Q: What does r2SCAN+rVV10 give for HgPbTe2 (space group P4/mmm, no. 123) (remark: doubtful: it includes the strain energy of another functional's geometry)?
A: The energy of formation is -0.05 eV/atom.

Q: What does r2SCAN+rVV10 give for CuCo3TaAs4 (space group Pm, no. 6)?
A: The density is 9.57 g/cm³, the energy above competing phases is 61 meV/atom, the cohesive energy is 4.66 eV/atom and the states at Fermi level is 0.34 per eV per atom.

Q: What does r2SCAN+rVV10 with HSE06 band edges give for Cm B4C(010) on I-42d CuPN2(101)?
A: The valence offset (film less substrate) is -0.104 eV and the conduction offset (film less substrate) is 0.391 eV.

Task: estimate the hybrid DFT (HSE06) result for PdPbCs2Cl6 (space group Fm-3m, no. 225).
Answer: calculated band gap 1.55 eV

Q: What does r2SCAN with HSE06 band edges give for Si vacancy in Na2CaZrSi2O7F2 (space group P21/c) (site 4e at 0.35 0.62 0.83) (remark: further charges may be stable)?
A: The transition level above valence band (+3/+2) is 0.69 eV, the transition level below conduction band (+3/+2) is 6.04 eV, the transition level above valence band (+2/+1) is 1.14 eV, the transition level below conduction band (+2/+1) is 5.59 eV, the transition level above valence band (+1/0) is 2.17 eV and the transition level below conduction band (+1/0) is 4.56 eV.

Task: estimate the DFT (r2SCAN) result for Zr5C3N2 (space group R-3m, no. 166).
Answer: field gradient Vzz (N) -0.56 ×10²¹ V/m², field gradient's asymmetry (N) 0.00, quadrupole coupling size (N) 0.275 MHz and highest NQR line (N) 0.206 MHz

Task: estimate the r2SCAN+rVV10 shifted to the HSE06 gap result for NpBiBr6 (space group C2/m, no. 12).
Answer: refractive index at 589 nm (along b) 2.11, refractive index at 589 nm (at 54° from a) 2.18 and refractive index at 589 nm (at 36° from c) 2.49

Q: What does r2SCAN with HSE06 band edges give for Sr-site Dy (Dy_Sr) in SrBa2O3 (space group Immm, no. 71) (remark: further charges may be stable; 4f levels left out)?
A: The transition level above valence band (+1/0) is 3.54 eV and the transition level below conduction band (+1/0) is 0.00 eV.

Q: What does r2SCAN+rVV10 with HSE06 band edges give for Mg-site Li (Li_Mg) in Mg4TeSe3 (space group R3m, no. 160) (site 3a at 0 0 0.75, in the growth that favours it most) (remark: further charges may be stable)?
A: The formation energy with Fermi level in mid gap is 0.24 eV.

Q: What does r2SCAN+rVV10 with HSE06 band edges give for an Y antisite on the Cu site (Y_Cu) in CuYTe2 (space group P3m1, no. 156) (remark: further charges may be stable)?
A: The zero phonon line (hole capture at charge +1) is 0.58 eV, the relaxation energy (hole capture at charge +1) is 0.18 eV, the mean phonon energy (hole capture at charge +1) is 17 meV, the lower bound on the Huang Rhys factor (hole capture at charge +1) is 10.6, the classical barrier to nonradiative capture (hole capture at charge +1) is 0.23 eV and the emission peak if radiative (hole capture at charge +1) is 0.40 eV.

Task: estimate the DFT (r2SCAN) result for Y2ScZn3 (space group P4/mmm).
Answer: net moment 0.00 μB/atom

Task: estimate the hybrid DFT (HSE06) result for La on Hf's site next to Si on Hf's site in HfZrO4 (space group Pc) (an ordered alloy) (remark: the host may rearrange around La_Hf–Si_Hf(+2); the host may rearrange around La_Hf(+1)).
Answer: binding energy (positive if they attract) (La_Hf(+1) + Si_Hf(+1) → La_Hf–Si_Hf(+2)) 0.41 eV

Q: What does r2SCAN+U give for UInSr2O6 (space group P21/c, no. 14)?
A: The energy above hull is 0.0 meV/atom and the density is 7.04 g/cm³.

Task: estimate the hybrid DFT (HSE06) result for Ca6NiN5 (space group P63/mcm).
Answer: electronic permittivity 5.45, refractive index 2.34, birefringence 0.221, reflectance below the gap 0.160 and electronic polarisability 28.7 Å³ per formula unit

Task: estimate the r2SCAN+rVV10 result for C7H13Cl2N3OPt (space group P-1).
Answer: mean Bader charge (N) -1.13 e, mean Bader charge (H) 0.29 e, mean Bader charge (Pt) 0.73 e, mean Bader charge (C) 0.22 e, mean Bader charge (O) -1.24 e and mean Bader charge (Cl) -0.68 e

Q: What does DFT (r2SCAN) give for Al3ZnSc2 (space group Fmmm, no. 69)?
A: The states at the Fermi level is 0.43 per eV per atom.

In the lab, ZnSe (F-43m) shows a refractive index of 2.4 (infrared). In the lab, ZnSe (phase not stated) shows an electronic permittivity of 5.9 (optical dielectric constant).
Q: What does r2SCAN shifted to the HSE06 gap give for ZnSe (zinc monoselenide) (space group P63mc, no. 186)?
A: The refractive index at long wavelengths is 2.46, the electronic permittivity is 6.04, the refractive index at 589 nm is 2.63, the birefringence at long wavelengths is 0.003, the birefringence at 589 nm is 0.002 and the onset of direct absorption at 1 per μm is 2.46 eV.

Q: What does r2SCAN+rVV10 give for CsNa2Sb (space group Pmmn)?
A: The field gradient Vzz (Cs) is 3.64 ×10²¹ V/m², the field gradient's asymmetry (Cs) is 0.60, the quadrupole coupling size (Cs) is 0.302 MHz, the highest NQR line (Cs) is 0.062 MHz, the field gradient Vzz (Na) is 1.87 ×10²¹ V/m² and the field gradient's asymmetry (Na) is 0.13.

Q: What does DFT (r2SCAN) give for InMgCuF6 (space group P42nm, no. 102)?
A: The electrons per atom (filled shells, F 2p) is 5.7 and the band centre from the Fermi level (filled shells, F 2p) is -6.90 eV.

Task: estimate the DFT (r2SCAN) result for Sn2Al3CoSc3 (space group P-62m, no. 189).
Answer: plasma frequency 2.99 eV, rms Fermi velocity 4.52 ×10⁵ m/s, resistivity times mean free path 25.8 ×10⁻¹⁶ Ω m², lowest plasma frequency 2.91 eV, highest plasma frequency 3.03 eV and resistivity times mean free path along best axis 24.7 ×10⁻¹⁶ Ω m²

Task: estimate the DFT (r2SCAN) result for IrRhNiV (space group Pmmm, no. 47).
Answer: colour CIELAB (L*) 87, colour CIELAB (a*) 0.00, colour CIELAB (b*) 2 and colour CIELAB (C*) 2

Task: estimate the DFT (r2SCAN) result for RhCo3S6 (space group R-3, no. 148).
Answer: mean Bader basin volume (Co) 9.1 Å³, mean Bader basin volume (Rh) 14.2 Å³ and mean Bader basin volume (S) 19.0 Å³

Task: estimate the r2SCAN with spin–orbit coupling result for electrons as charge carriers in AlTeO3F (space group P21/c, no. 14).
Answer: Seebeck coefficient at 900 K (doping 1e+18 per cm³) -784 μV/K, Seebeck coefficient at 900 K (doping 1e+19 per cm³) -586 μV/K, Seebeck coefficient at 900 K (doping 1e+20 per cm³) -388 μV/K and Seebeck coefficient at 900 K (doping 1e+21 per cm³) -192 μV/K

Q: What does DFT (r2SCAN) give for Zn2GeSiN4 (space group P21, no. 4) (at 600 K)?
A: The lattice thermal conductivity within one 100 nm grain (a) is 7.2 W/(m K), the lattice thermal conductivity within one 100 nm grain (b) is 8.7 W/(m K) and the lattice thermal conductivity within one 100 nm grain (c) is 7.4 W/(m K).